Calculated properties

We ran r²SCAN + spin-orbit coupling on IrSiS [P21/c] (remark: The undoped crystal's own electrons and holes change the coefficient by 10 μV/K or more up to 10¹⁸ per cm³ at 900 K, and the second set's often at heavier doping and lower temperature too. Those values hang on the gap, and on giving electrons and holes the same relaxation time. r2SCAN usually makes a gap too narrow. HSE06 gives these bands a gap of 1.75 eV) and found that its S_undoped(600 K) with DOS scattering is 805 uV/K and its S_undoped(900 K) with DOS scattering is 461 uV/K. We ran HSE06 + spin-orbit coupling on La3Au3Sb4 [I-43d] and found that its S_undoped(600 K) with DOS scattering is -634 uV/K and its S_undoped(900 K) with DOS scattering is -428 uV/K. We ran HSE06 + spin-orbit coupling on tetragonal Ag₆GeO₈S [I4₁/amd, no. 141] and found that its S_undoped(600 K) with DOS scattering is -591 uV/K and its S_undoped(900 K) with DOS scattering is -433 uV/K. We ran r²SCAN + spin-orbit coupling on cubic Al₄SbAs₃ [P-43m, no. 215] (remark: The undoped crystal's own electrons and holes change the coefficient by 10 μV/K or more up to 10¹⁸ per cm³ at 900 K, and the second set's often at heavier doping and lower temperature too. Those values hang on the gap, and on giving electrons and holes the same relaxation time. r2SCAN usually makes a gap too narrow. HSE06 gives these bands a gap of 1.21 eV) and found that its S_undoped(600 K) with DOS scattering is -765 uV/K and its S_undoped(900 K) with DOS scattering is -523 uV/K. When cubic InCu₄Dy [F-43m, no. 216] is calculated with r²SCAN + spin-orbit coupling (remark: The undoped crystal's own electrons and holes change the coefficient by 10 μV/K or more up to 10²¹ per cm³ at 300 K, up to 10²¹ at 600 K and up to 10²¹ at 900 K, and the second set's often at heavier doping and lower temperature too. Those values hang on the overlap, and on giving electrons and holes the same relaxation time. r2SCAN can close a real gap. In the DFT code and without spin-orbit coupling, HSE06 gives these bands no gap), the S_undoped(300 K) with DOS scattering is -95 uV/K, the S_undoped(600 K) with DOS scattering is -79 uV/K and the S_undoped(900 K) with DOS scattering is -55 uV/K. We ran HSE06 + spin-orbit coupling on monoclinic Sn₄TeS₃ [Pm, no. 6] and found that its S_undoped(600 K) with DOS scattering is 279 uV/K and its S_undoped(900 K) with DOS scattering is 250 uV/K. When trigonal La₆Ge₃S₁₄ [P3, no. 143] is calculated with r²SCAN + spin-orbit coupling, the S_undoped(900 K) with DOS scattering is -547 uV/K. When Sb8Se9S3 [P-1] is calculated with HSE, the S_undoped(900 K) with DOS scattering is -774 uV/K. When tetragonal Ag₂CaSiTe₄ [I-42m, no. 121] is calculated with HSE06 + spin-orbit coupling, the S_undoped(900 K) with DOS scattering is -267 uV/K. When orthorhombic MgBa₂AsP [Cmc2₁, no. 36] is calculated with r²SCAN + spin-orbit coupling, the S_undoped(600 K) with DOS scattering is -780 uV/K and the S_undoped(900 K) with DOS scattering is -613 uV/K. When D024 Pt₃Zr [P6₃/mmc, no. 194] is calculated with r²SCAN + spin-orbit coupling (remark: The undoped crystal's own electrons and holes change the coefficient by 10 μV/K or more up to 10²⁰ per cm³ at 300 K, up to 10²¹ at 600 K and up to 10²¹ at 900 K, and the second set's often at heavier doping and lower temperature too. Those values, of which some even have their sign reversed, hang on the overlap, and on giving electrons and holes the same relaxation time. HSE06 gives these bands no gap), the S_undoped(300 K) with DOS scattering is 13 uV/K, the S_undoped(600 K) with DOS scattering is 20 uV/K and the S_undoped(900 K) with DOS scattering is 18 uV/K. We ran HSE06 + spin-orbit coupling on orthorhombic AuNa₂Sb [Cmcm, no. 63] and found that its S_undoped(300 K) with DOS scattering is -442 uV/K, its S_undoped(600 K) with DOS scattering is -373 uV/K and its S_undoped(900 K) with DOS scattering is -291 uV/K. When hexagonal SnCuSm [P6₃mc, no. 186] is calculated with HSE, the S_undoped(300 K) with DOS scattering is 16 uV/K, the S_undoped(600 K) with DOS scattering is 44 uV/K and the S_undoped(900 K) with DOS scattering is 54 uV/K. We ran HSE06 + spin-orbit coupling on Cu2InGaTe4 [I-4] and found that its S_undoped(600 K) with DOS scattering is -819 uV/K and its S_undoped(900 K) with DOS scattering is -527 uV/K. We ran r²SCAN + spin-orbit coupling on monoclinic In₃BiS₄ [Cc, no. 9] (remark: The undoped crystal's own electrons and holes change the coefficient by 10 μV/K or more up to 10¹⁸ per cm³ at 600 K and up to 10¹⁹ at 900 K, and the second set's often at heavier doping and lower temperature too. Those values, of which some even have their sign reversed, hang on the gap, and on giving electrons and holes the same relaxation time. r2SCAN usually makes a gap too narrow. HSE06 gives these bands a gap of 1.05 eV) and found that its S_undoped(600 K) with DOS scattering is -665 uV/K and its S_undoped(900 K) with DOS scattering is -438 uV/K. We ran r²SCAN + spin-orbit coupling on monoclinic Ga₃AsS₃ [Cm, no. 8] and found that its S_undoped(900 K) with DOS scattering is -651 uV/K. When monoclinic AsTeSe₃ [P2₁/m, no. 11] is calculated with HSE06 + spin-orbit coupling, the S_undoped(300 K) with DOS scattering is -2 uV/K, the S_undoped(600 K) with DOS scattering is 1 uV/K and the S_undoped(900 K) with DOS scattering is 5 uV/K. When monoclinic Sb₄Te₃Se₃ [Cm, no. 8] is calculated with HSE06 + spin-orbit coupling, the S_undoped(300 K) with DOS scattering is 12 uV/K, the S_undoped(600 K) with DOS scattering is 3 uV/K and the S_undoped(900 K) with DOS scattering is -8 uV/K. We ran HSE06 + spin-orbit coupling on wurtzite GaSb [P63mc] and found that its S_undoped(300 K) with DOS scattering is -190 uV/K, its S_undoped(600 K) with DOS scattering is -294 uV/K and its S_undoped(900 K) with DOS scattering is -226 uV/K. We ran r²SCAN + spin-orbit coupling on orthorhombic GaInN₂ [Pmc2₁, no. 26] (remark: The undoped crystal's own electrons and holes change the coefficient by 10 μV/K or more up to 10¹⁸ per cm³ at 900 K, and the second set's often at heavier doping and lower temperature too. Those values hang on the gap, and on giving electrons and holes the same relaxation time. r2SCAN usually makes a gap too narrow. HSE06 gives these bands a gap of 1.60 eV) and found that its S_undoped(600 K) with DOS scattering is -686 uV/K and its S_undoped(900 K) with DOS scattering is -442 uV/K.